[DFT-r2SCAN] La2Pt4AuSb3 (P-4m2): reflectance (450 nm) = 46 %, reflectance (550 nm) = 49 %, reflectance (633 nm) = 50 %, reflectance (650 nm) = 50 %
[DFT-r2SCAN] CuInNiZr (F4̄3m): reflectance (450 nm) = 44 %, reflectance (550 nm) = 40 %, reflectance (633 nm) = 44 %, reflectance (650 nm) = 46 %
[DFT-r2SCAN] AlVZr (P4mm): reflectance (450 nm) = 53 %, reflectance (550 nm) = 53 %, reflectance (633 nm) = 57 %, reflectance (650 nm) = 57 %
[DFT-r2SCAN] Co₂GeLa (P6₃/mmc): reflectance (450 nm) = 44 %, reflectance (550 nm) = 51 %, reflectance (633 nm) = 57 %, reflectance (650 nm) = 57 %